Computed values

[rev-vdW-DF2] MoWSe2Te2 (space group No. 156): unit cell volume = 137.5 Å³, number of formula units Z = 1
[PBE+D3(BJ)] TiZrSe3Te (space group No. 6): unit cell volume = 141.3 Å³, number of formula units Z = 1